Computed values

| Crystal | Symmetry | Method | Result |
|---|---|---|---|
| Pa1 Se4 Tl4 | C2/m | r2SCAN+rVV10 shifted to the HSE06 gap | n(0) 2.78; ion-clamped dielectric constant 7.72; index of refraction at 589 nm 2.99; optical anisotropy Δn in the long-wavelength limit 0.029; optical anisotropy Δn (589 nm) 0.115; energy at which direct absorption first reaches 1 per micrometre 1.86 eV |
| Ag1 Cl1 O2 Sr2 | R-3m | r2SCAN shifted to the HSE06 gap | n(0) 1.86; ion-clamped dielectric constant 3.47; index of refraction at 589 nm 1.92; optical anisotropy Δn in the long-wavelength limit 0.021; optical anisotropy Δn (589 nm) 0.032; constringence 21 |